Simulation summary

Ni2MnF6 (nickel manganese fluoride) (P42/mnm) by PBE+U => total spin moment 0.00 μB per formula unit
In2MoN4 (indium molybdenum nitride) (Fd-3m) by r2SCAN+rVV10 => total spin moment 0.00 μB per formula unit
GaAl intermetallic (I4/mmm) by DFT-r2SCAN => total spin moment 0.00 μB per formula unit
Ca14NaB5N15 (P4/m) by DFT-r2SCAN (remark: the magnetic order is undecided) => total spin moment 0.40 μB per formula unit
CsSi (cesium silicide) (Cmcm) by DFT-r2SCAN => total spin moment 0.00 μB per formula unit
Ga4GeSe4 (I-4) by r2SCANh => total spin moment 0.00 μB per formula unit
Rh2GdB2C (I4/mmm) by DFT-r2SCAN => total spin moment 6.98 μB per formula unit
Li2CoCrO4 (lithium cobalt chromium oxide) (P2/m) by r2SCAN+U => total spin moment 0.00 μB per formula unit
CoNi3Ca4Si8O24 (P2) by r2SCAN+U => total spin moment 1.00 μB per formula unit
Zn16Cd16Se31S (Imm2) by HSEsol => total spin moment 0.00 μB per formula unit
tetragonal PbTiO3 (P4mm) by HSEsol => total spin moment 0.00 μB per formula unit
LaCo intermetallic (R-3m) by r2SCAN+rVV10 => total spin moment 2.0 μB per formula unit
Tl2Mo9S11 (thallium molybdenum sulfide) (R-3c) by DFT-r2SCAN => total spin moment 0.00 μB per formula unit
cubic TaC by DFT (LDA) => total spin moment 0.00 μB per formula unit
Ti6CuZn2 intermetallic (I4/mmm) by DFT-PBEsol => total spin moment 0.00 μB per formula unit
SmSF (P4/nmm) by r2SCAN+rVV10 (remark: 4f moments left out) => total spin moment 0.00 μB per formula unit
KTaF6 (potassium tantalum fluoride) (P42/mcm) by DFT-r2SCAN => total spin moment 0.00 μB per formula unit
Zn2Co5SiB2 (P4/mbm) by DFT-r2SCAN => total spin moment 0.00 μB per formula unit
Li4PuO4 (lithium plutonium oxide) (C2/m) by DFT-r2SCAN => total spin moment 0.00 μB per formula unit
Li2IrGa3 intermetallic (P-3m1) by DFT-r2SCAN => total spin moment 0.00 μB per formula unit
CrUO6 (C2) by r2SCAN+U => total spin moment 0.00 μB per formula unit
Ti9O2N4 (C2/m) by DFT-r2SCAN => total spin moment 0.00 μB per formula unit
CaO (calcium oxide) by r2SCAN+rVV10 => total spin moment 0.00 μB per formula unit
Fe3Al2Sn intermetallic (P-3m1) by WC (remark: another spin order may be lower) => total spin moment 0.91 μB per formula unit
MnAg3S4 (manganese silver sulfide) (I-42m) by DFT-PBEsol => total spin moment 2.00 μB per formula unit
CuS (copper sulfide) (F-43m) by DFT-r2SCAN => total spin moment 0.00 μB per formula unit
Li5Si2 (lithium silicide) (R-3m) by DFT-r2SCAN => total spin moment 0.00 μB per formula unit
Mn2Se3 (R-3c) by DFT-r2SCAN => total spin moment 8.0 μB per formula unit
AlNiPt2 (P4/mmm) by r2SCAN+SOC => total spin moment 0.78 μB per formula unit
Co3O7P (R3m) by r2SCAN+U => total spin moment 0.00 μB per formula unit
ReTi2LaBaKO9 (Cm) by r2SCAN+U (remark: the magnetic order is undecided) => total spin moment 0.00 μB per formula unit
Co2Sc3B2N3 (I4/mmm) by DFT-r2SCAN => total spin moment 0.3 μB per formula unit